First-principles data

| compound | symmetry | theory | volume of the unit cell [Å³] | number of formula units Z | volume per atom [Å³] |
|---|---|---|---|---|---|
| BaAuIn₃ | I4mm, No. 107 | PET-MAD-S 1.6 (machine-learned potential) | 278.5 | 2 | 27.85 |